First-principles data

| Compound | Space group | System | Theory | Result | observed |
|---|---|---|---|---|---|
| cadmium indium bromide (CdIn4Br6) | No. 128 | - | r2SCAN+rVV10 | vibrational entropy at 50 K 155 J/(mol K); vibrational entropy at 100 K 309 J/(mol K); vibrational entropy at 200 K 488 J/(mol K); vibrational entropy at 298 K 596 J/(mol K); vibrational entropy at 600 K 786 J/(mol K); vibrational entropy at 1000 K 926 J/(mol K) | - |
| strontium bismuth oxide (Sr2Bi2O5) | No. 11 | - | r2SCAN | isochoric heat capacity C_V at T = 50 K 55.8 J/(mol K); isochoric heat capacity C_V at T = 100 K 111.6 J/(mol K); isochoric heat capacity C_V at T = 200 K 167.4 J/(mol K); isochoric heat capacity C_V at T = 298 K 191.7 J/(mol K); isochoric heat capacity C_V at T = 600 K 215.1 J/(mol K); isochoric heat capacity C_V at T = 1000 K 220.5 J/(mol K) | Sr2Bi2O5 (phase not stated): heat capacity 201.9 J/(mol K) (298.15 K) |
| zirconium gold aluminum germanide (Zr3AuAl3Ge2) | No. 189 | - | r2SCAN | hull distance 92 meV atom⁻¹; E_coh per atom 4.97 eV atom⁻¹; N(E_F) 0.41 per eV per atom; γ_bare 8.55 mJ/(mol K²); D_calc 7.20 g/cm3; ΔH_f (incl. SOC) -0.645 eV atom⁻¹ | - |
| Sm2MnTiO6 | P21/c | - | r2SCAN+U | vibrational entropy at 50 K 15 J/(mol K); vibrational entropy at 100 K 54 J/(mol K); vibrational entropy at 200 K 139 J/(mol K); vibrational entropy at 298 K 212 J/(mol K); vibrational entropy at 600 K 366 J/(mol K); vibrational entropy at 1000 K 489 J/(mol K) | - |
| Y4Ni3Pd | Pmm2 | - | r2SCAN | hull distance 15 meV atom⁻¹; E_coh per atom 4.81 eV atom⁻¹; N(E_F) 0.69 per eV per atom; γ_bare 13.04 mJ/(mol K²); D_calc 6.42 g/cm3 | - |
| intermetallic ScRhIn4Ga | No. 123 | - | r2SCAN | hull distance 41 meV atom⁻¹; E_coh per atom 3.58 eV atom⁻¹; N(E_F) 0.33 per eV per atom; γ_bare 5.46 mJ/(mol K²); D_calc 7.70 g/cm3 | - |
| Y2NS | No. 166 | - | r2SCAN, harmonic | r2SCAN vibrational entropy at 298 K 100.0 J/(mol K); r2SCAN frequency of the highest-lying Γ phonon before the LO-TO correction 389 cm-1; most negative vibrational frequency with the r2SCAN meta-GGA (0 if all frequencies are real) 0 cm-1; lowest optical phonon frequency ω_opt(Γ) in r2SCAN (< 0 if imaginary) 148 cm-1; r²SCAN mean phonon frequency 241 cm-1; r2SCAN zero-point vibrational energy 44.8 meV atom⁻¹ | - |
| lanthanum gallium germanide (La3Ga2Ge3) | No. 63 | - | r2SCAN | hull distance 12 meV atom⁻¹; E_coh per atom 4.51 eV atom⁻¹; N(E_F) 0.31 per eV per atom; γ_bare 5.84 mJ/(mol K²); D_calc 6.66 g/cm3 | - |
| europium vanadium fluoride (EuVF6) | No. 148 | - | r2SCAN+U | hull distance 35 meV atom⁻¹; N(E_F) 0.61 per eV per atom; γ_bare 11.52 mJ/(mol K²); D_calc 4.26 g/cm3 | - |
| ordered Hf1.5Zr0.5NbN3 | No. 187 | - | PBEsol+DMFT | Sommerfeld coefficient γ 5.646 mJ/(mol K²) | - |
| hafnium zirconium cobalt arsenide (HfZrCoAs) | - | film with its surfaces parallel to the (100) planes, thickness: approx. 10 Å, indexing: ordered cell | PBEsol+DMFT | Sommerfeld coefficient γ 9.792 mJ/(mol K²) | - |
| C16H10CdN6S2 | No. 2 | - | r2SCAN+rVV10 | isochoric heat capacity C_V at T = 50 K 88 J/(mol K); isochoric heat capacity C_V at T = 100 K 172 J/(mol K); isochoric heat capacity C_V at T = 200 K 276 J/(mol K); isochoric heat capacity C_V at T = 298 K 371 J/(mol K); isochoric heat capacity C_V at T = 600 K 578 J/(mol K); isochoric heat capacity C_V at T = 1000 K 710 J/(mol K) | - |